Computed values

1. C5H4BrClCuN (space group P21/c): r2SCAN+rVV10 distance to the convex hull 286 meV atom⁻¹, cohesive energy (E_coh) 4.68 eV atom⁻¹, calculated density 2.57 g/cm³
2. Pt3Co3Mo2CrTa3 (space group P-1): DFT (r2SCAN) (remark: doubtful) ΔEf -0.26 eV atom⁻¹
3. Rb2Si2S5 (space group C2/c), temp. 300 K: r2SCAN+rVV10 κL,a 0.54 W/mK, phonon thermal conductivity along b 0.44 W/mK, lattice thermal conductivity along the c axis 0.45 W/mK
4. platinum bismuth telluride Pt2BiTe (space group P-3m1): r2SCAN+rVV10 product of resistivity and electron mean free path along the least favourable axis 30.5 ×10⁻¹⁶ Ω m²
5. tungsten cobalt nitride W3Co3N (space group Fd-3m): DFT (r2SCAN) bulk modulus under hydrostatic loading 291 GPa
6. CuAl0.875In0.125S2 (space group I-42d), random alloy: DFT (r2SCAN) ΔH_mix 4.3 meV atom⁻¹, mixing enthalpy interaction parameter 0.156 eV per shared site, calculated density 3.68 g/cm³, relative excess volume V^E/V_Vegard 0.0 %
7. diamond (C), (B_C + Sn_C) complex: hybrid DFT (HSE06) net spin magnetic moment ms at defect charge +1 0 Bohr magnetons, net spin magnetic moment ms at defect charge 0 1 Bohr magnetons, net spin magnetic moment ms at defect charge -1 0 Bohr magnetons
8. barium bismuth oxide Ba5Bi2O2 (space group Cc), (101) slab: DFT (r2SCAN) surface energy γ 0.50 J m⁻²
9. amorphous Ta80Bi20 oxide: r2SCAN+rVV10 (remark: a learned potential made the glass) mass density (ρ) 7.81 g/cm³
10. indium gallium aluminum antimonide InGaAlSb3 (space group Cc): DFT (PBEsol) atomic volume 30.6 A^3/atom
11. yttrium iridium zinc silicide Y2Ir3ZnSi4 (space group P-4m2): DFT (r2SCAN) product of resistivity and electron mean free path along the least favourable axis 37.2 ×10⁻¹⁶ Ω m²
12. Rh-Pt-Zn-Sn compound Rh4PtZn2Sn (space group P4/mmm): DFT (r2SCAN) plasma frequency ωp 2.50 eV, rms electron group velocity at EF 2.96 ×10⁵ m/s, ρλ 26.4 ×10⁻¹⁶ Ω m², minimum plasma energy ħω_p 2.49 eV, ħω_p (max) 2.54 eV, ρλ along the most favorable axis 23.2 ×10⁻¹⁶ Ω m²
13. sulvanite-type NbCu3S4, Nb_Cu, at the allowed chemical potentials that minimize its formation energy: r2SCAN with HSE06 band edges energy of formation for net charge +1 with the electron chemical potential at the VBM 1.97 eV, energy of formation for net charge 0 with the electron chemical potential at the VBM 3.25 eV, energy of formation for net charge -1 with the electron chemical potential at the VBM 5.42 eV, energy of formation for net charge -2 with the electron chemical potential at the VBM 8.52 eV
14. Zr2TaRu5B2 (space group P4/mbm): DFT (r2SCAN) Re(ε) at 633 nm 21, dielectric loss factor ε″ at 633 nm wavelength 26
15. C2/c LiTa3O8(110) on F-43m ZnTe(110): r2SCAN+rVV10 ideal work of separation 0.327 J m⁻², shortest nearest-neighbour distance across the interface 2.00 Å, interface dipole potential 0.283 eV
16. potassium gold uranium selenide K2Au2USe4 (space group C2/m): hybrid DFT (HSE06) calculated energy band gap 1.21 eV
17. Sn2Cd2AsP3 (space group C2), temp. 600 K: r2SCAN+rVV10 lattice thermal conductivity along the a axis within a single 100 nm grain 2.5 W/mK, κL along b in a single 100 nm grain 2.4 W/mK, c-axis κph within one 100 nm crystallite 2.5 W/mK
18. sodium lithium lanthanum chloride Na2LiLaCl6 (space group R3): r2SCAN+rVV10 shifted to the HSE06 gap static index of refraction (electronic only) 1.65, optical permittivity ε_opt 2.74, index of refraction at 589 nm 1.67, long-wavelength refractive-index anisotropy 0.006, 589 nm birefringence 0.006, Abbe number 47
19. TaIr2Ga (space group I4/mmm): DFT (PBEsol) (remark: without LO-TO splitting) ω_max(Γ) 206 cm⁻¹
20. H2Si2O3 (space group R3m): hybrid DFT (HSE06) calculated energy band gap 8.09 eV
21. InAsS3 (space group Pnma): r2SCAN+rVV10 average In vibrational frequency ωav 121 cm⁻¹, average As vibrational frequency ωav 143 cm⁻¹, average S vibrational frequency ωav 232 cm⁻¹
22. cobalt zirconium bromide CoZrBr6 (space group C2/c): r2SCAN+U+rVV10 ⟨q_Bader⟩(Co) 1.14 e, ⟨q_Bader⟩(Zr) 2.28 e, ⟨q_Bader⟩(Br) -0.57 e
23. HoGaO3 (space group Pnma): DFT (r2SCAN) energy separation ΔE to the next valence band 0.00 eV
24. FeSr2GeO6 (space group Fm-3m): r2SCAN+U Re(ε) at 633 nm 2.4, dielectric loss factor ε″ at 633 nm wavelength 1.4